{"formula": "Cs1 Na1 O4 Tc1", "sg": "#82", "xc": "r2SCAN+rVV10", "antiferromagnetic-to-paramagnetic transition temperature [K]": 1.3, "mean-field transition temperature TMF [K]": 3.3, "TCW [K]": -0.11, "bandwidth of spin-wave excitations [meV]": 2.5, "spin-wave velocity along the fastest direction [km s⁻¹]": 1.0}
{"formula": "Gd1 K1 Se4", "sg": "#125", "xc": "r2SCAN+rVV10", "antiferromagnetic-to-paramagnetic transition temperature [K]": 2.1, "mean-field transition temperature TMF [K]": 8.4, "TCW [K]": -16, "bandwidth of spin-wave excitations [meV]": 0.57, "spin-wave velocity along the fastest direction [km s⁻¹]": 0.22}
{"formula": "In3 Na4 O8 Pd1", "sg": "#12", "xc": "r²SCAN", "antiferromagnetic-to-paramagnetic transition temperature [K]": 16, "mean-field transition temperature TMF [K]": 31, "TCW [K]": -38, "bandwidth of spin-wave excitations [meV]": 18, "spin-wave velocity along the fastest direction [km s⁻¹]": 15, "minimum spin-wave velocity [km s⁻¹]": 0.83}
{"formula": "Cr2 O6 Sn1 Sr1", "sg": "#146", "xc": "r2SCAN+U", "antiferromagnetic-to-paramagnetic transition temperature [K]": 61, "mean-field transition temperature TMF [K]": 94, "TCW [K]": -63, "bandwidth of spin-wave excitations [meV]": 17, "spin-wave velocity along the fastest direction [km s⁻¹]": 4.6}
{"formula": "dibarium ferrite", "sg": "#123", "xc": "r²SCAN", "antiferromagnetic-to-paramagnetic transition temperature [K]": 609, "mean-field transition temperature TMF [K]": 1120, "TCW [K]": -1160, "bandwidth of spin-wave excitations [meV]": 125, "spin-wave velocity along the fastest direction [km s⁻¹]": 45, "minimum spin-wave velocity [km s⁻¹]": 11}
{"formula": "Cl5 Hg1 K1 Mn1", "sg": "#15", "xc": "r2SCAN+U+rVV10", "antiferromagnetic-to-paramagnetic transition temperature [K]": 4.7, "mean-field transition temperature TMF [K]": 6.3, "TCW [K]": -6.3, "bandwidth of spin-wave excitations [meV]": 0.65, "spin-wave velocity along the fastest direction [km s⁻¹]": 0.47, "minimum spin-wave velocity [km s⁻¹]": 0.25}
{"formula": "Cu1 O7 Pb1 Te2", "sg": "#57", "xc": "r2SCAN+U", "antiferromagnetic-to-paramagnetic transition temperature [K]": 8.8, "mean-field transition temperature TMF [K]": 48, "TCW [K]": -55, "bandwidth of spin-wave excitations [meV]": 27, "spin-wave velocity along the fastest direction [km s⁻¹]": 21}
{"formula": "Co1 K1 Li1 O3", "sg": "#63", "xc": "r²SCAN", "antiferromagnetic-to-paramagnetic transition temperature [K]": 81, "minimum spin-wave velocity [km s⁻¹]": 5.6}
{"formula": "Co1 Fe1 Zr6", "sg": "#38", "xc": "r²SCAN", "antiferromagnetic-to-paramagnetic transition temperature [K]": 329, "mean-field transition temperature TMF [K]": 433, "bandwidth of spin-wave excitations [meV]": 339, "spin-wave velocity along the fastest direction [km s⁻¹]": 68, "minimum spin-wave velocity [km s⁻¹]": 35}
{"formula": "Ba6 O12 Ru2 Zn1", "sg": "#12", "xc": "r²SCAN", "antiferromagnetic-to-paramagnetic transition temperature [K]": 58, "mean-field transition temperature TMF [K]": 295, "TCW [K]": -311}
{"formula": "C₃H₉Cl₃MnN₂O₂", "sg": "#29", "xc": "r2SCAN+U+rVV10", "antiferromagnetic-to-paramagnetic transition temperature [K]": 4.3, "mean-field transition temperature TMF [K]": 33, "TCW [K]": -33, "bandwidth of spin-wave excitations [meV]": 3.4, "spin-wave velocity along the fastest direction [km s⁻¹]": 2.3}
{"formula": "Ni2 O8 Sr1 V2", "sg": "#148", "xc": "r2SCAN+U", "antiferromagnetic-to-paramagnetic transition temperature [K]": 29, "mean-field transition temperature TMF [K]": 88, "TCW [K]": -94, "bandwidth of spin-wave excitations [meV]": 22, "spin-wave velocity along the fastest direction [km s⁻¹]": 6.6}
{"formula": "As3 Cu4 Na1 O12", "sg": "#15", "xc": "r2SCAN+U", "antiferromagnetic-to-paramagnetic transition temperature [K]": 42, "mean-field transition temperature TMF [K]": 117, "TCW [K]": -109, "bandwidth of spin-wave excitations [meV]": 83, "spin-wave velocity along the fastest direction [km s⁻¹]": 11, "minimum spin-wave velocity [km s⁻¹]": 3.3}
{"formula": "Mn1 Ni1 Sb4", "sg": "#10", "xc": "r²SCAN", "antiferromagnetic-to-paramagnetic transition temperature [K]": 296, "mean-field transition temperature TMF [K]": 359, "bandwidth of spin-wave excitations [meV]": 84, "spin-wave velocity along the fastest direction [km s⁻¹]": 32, "minimum spin-wave velocity [km s⁻¹]": 23}
{"formula": "Cr1 Ge1 O6 Pd1", "sg": "#102", "xc": "r²SCAN", "antiferromagnetic-to-paramagnetic transition temperature [K]": 24, "mean-field transition temperature TMF [K]": 35, "TCW [K]": 24, "bandwidth of spin-wave excitations [meV]": 18, "spin-wave velocity along the fastest direction [km s⁻¹]": 2.5, "minimum spin-wave velocity [km s⁻¹]": 0.96}
{"formula": "Bi1 Fe1 O6 Pb1 Ti1", "sg": "#44", "xc": "r2SCAN+U", "antiferromagnetic-to-paramagnetic transition temperature [K]": 30, "mean-field transition temperature TMF [K]": 42, "TCW [K]": -57, "bandwidth of spin-wave excitations [meV]": 5.0, "spin-wave velocity along the fastest direction [km s⁻¹]": 3.5, "minimum spin-wave velocity [km s⁻¹]": 1.4}
{"formula": "tetragonal bismuth cobaltite", "experimental value": "Néel temperature = 470 K (perovskite, approximate, C-type order)", "xc": "r²SCAN", "antiferromagnetic-to-paramagnetic transition temperature [K]": 438, "mean-field transition temperature TMF [K]": 676, "TCW [K]": -781, "bandwidth of spin-wave excitations [meV]": 93, "spin-wave velocity along the fastest direction [km s⁻¹]": 38, "minimum spin-wave velocity [km s⁻¹]": 22}
{"formula": "Co1 Fe1 Mg14 O16", "sg": "#47", "xc": "r²SCAN", "antiferromagnetic-to-paramagnetic transition temperature [K]": 113, "mean-field transition temperature TMF [K]": 266, "TCW [K]": -242, "bandwidth of spin-wave excitations [meV]": 46, "spin-wave velocity along the fastest direction [km s⁻¹]": 22}
{"formula": "Fe1 In1 Mg1 O4", "sg": "#74", "xc": "r2SCAN+U", "antiferromagnetic-to-paramagnetic transition temperature [K]": 23, "mean-field transition temperature TMF [K]": 42, "TCW [K]": -112, "bandwidth of spin-wave excitations [meV]": 7.5, "spin-wave velocity along the fastest direction [km s⁻¹]": 3.5}
{"formula": "Au1 Mg1 O6 Se2", "sg": "#12", "xc": "r²SCAN", "antiferromagnetic-to-paramagnetic transition temperature [K]": 50, "mean-field transition temperature TMF [K]": 190, "TCW [K]": -195, "bandwidth of spin-wave excitations [meV]": 99, "spin-wave velocity along the fastest direction [km s⁻¹]": 77}
{"formula": "Y6MnBr10", "sg": "P-1", "xc": "r2SCAN+rVV10", "antiferromagnetic-to-paramagnetic transition temperature [K]": 2.7, "mean-field transition temperature TMF [K]": 9.9, "TCW [K]": -9.9, "bandwidth of spin-wave excitations [meV]": 1.7}
{"formula": "Co1 Sn1", "sg": "#62", "xc": "r²SCAN", "remark": "With all its spins parallel, the crystal lies 54 meV per spin above this order in r2SCAN, which is far less than in the model. So its spins don't follow the model, and none of these values can be relied on", "antiferromagnetic-to-paramagnetic transition temperature [K]": 594, "mean-field transition temperature TMF [K]": 782, "TCW [K]": -240, "bandwidth of spin-wave excitations [meV]": 507, "spin-wave velocity along the fastest direction [km s⁻¹]": 130, "minimum spin-wave velocity [km s⁻¹]": 69}
{"formula": "Fe1 Na4 O3", "sg": "#9", "xc": "r2SCAN+U", "antiferromagnetic-to-paramagnetic transition temperature [K]": 7.4, "mean-field transition temperature TMF [K]": 37, "TCW [K]": -18}
{"formula": "ZnMnAl4Se8", "sg": "C2", "xc": "r²SCAN", "antiferromagnetic-to-paramagnetic transition temperature [K]": 6.7, "mean-field transition temperature TMF [K]": 14, "TCW [K]": -16}